## monoclinic Na2PaPuSe4 [P2/m]
r²SCAN+rVV10 results
cell volume V: 208.6 Å³
number of formula units Z: 1
volume per atom: 26.08 Å³

## Sr2AuGe3 [C2/m]
r²SCAN results
cell volume V (24 atoms): 600.0 Å³

## Ag10Au2In3Sn [Pmmm]
PBEsol results
cell volume V (Z = 1): 285.8 Å³
volume per atom: 17.86 Å³

## C11b Cr2Al
optB86b-vdW results
cell volume V (Z = 2): 74.15 Å³
volume per atom: 12.36 Å³

## orthorhombic KNd2CuSe4 [Cmcm]
PBE results
cell volume V: 895.0 Å³
number of atoms in the cell: 32
volume per atom: 27.97 Å³

## Ag5H4F [R-3m]
SevenNet-l3i5 (machine-learned potential) results
cell volume V (hexagonal axes, 30 atoms): 351.6 Å³

## SnCuO2 [P4mm]
r²SCAN+D3(BJ) results
cell volume V: 63.85 Å³
number of formula units Z: 1

## trigonal InAlP2 [P3m1]
MACE-MPA-0 (machine-learned potential) results
cell volume V: 94.23 Å³
number of formula units Z: 1

## tetragonal Pb2OF2 [P42/nmc]
r²SCAN+rVV10 results
cell volume V: 372.6 Å³
number of atoms in the cell: 20

## monoclinic La2SiO4 [P21]
r²SCAN results
cell volume V (Z = 8): 927.9 Å³
volume per atom: 16.57 Å³

## tetragonal WTi2Pt [P4/mmm]
EAM (force field) results
cell volume V: 66.57 Å³
number of atoms in the cell: 4
volume per atom: 16.64 Å³

## trigonal W3TiC2Ge2 [P3m1]
LDA results
cell volume V: 102.3 Å³
number of formula units Z: 1

## monoclinic NaSbSe2 [P21/c]
r²SCAN results
cell volume V (16 atoms): 451.5 Å³

## cubic TiWMoNi [F-43m]
PBE results
cell volume V (16 atoms): 236.3 Å³
volume per atom: 14.77 Å³

## monoclinic Ag5AlS4 [P21]
r²SCAN+rVV10 results
cell volume V (Z = 2): 389.2 Å³
volume per atom: 19.46 Å³

## hexagonal ordered W0.8Mo0.2N [P-6m2]
PBEsol results
cell volume V (10 atoms): 100.7 Å³
volume per atom: 10.07 Å³

## tetradymite-type Sb2SeTe2 [R-3m]
rVV10 results
cell volume V (hexagonal axes): 482.4 Å³
number of atoms in the cell: 15
volume per atom: 32.16 Å³

## β-cristobalite SiO2 [I-42d]
non-SCC DFTB (tight binding) results
cell volume V (Z = 4): 169.0 Å³

## rhombohedral La3O2NSe [R3m]
r²SCAN results
cell volume V (hexagonal axes, Z = 3): 423.1 Å³

## MgCdHg2Te4 [P3m1]
PBEsol results
cell volume V: 548.2 Å³
number of atoms in the cell: 16
volume per atom: 34.26 Å³

## rhombohedral Cd5Mn3Se4Te4 [R3m]
MACE-MPA-0 (machine-learned potential) results
remark: not the ground state
cell volume V (hexagonal axes, Z = 3): 1533 Å³

## AuAlSe2 [Pmn21]
PBE+D3(BJ) results
cell volume V: 186.2 Å³
number of atoms in the cell: 8

## monoclinic Hf4Fe2AsP [Pm]
r²SCAN results
cell volume V: 136.0 Å³
number of atoms in the cell: 8

## orthorhombic Zr3Ir4Ge4 [Immm]
PBEsol results
cell volume V (Z = 2): 361.7 Å³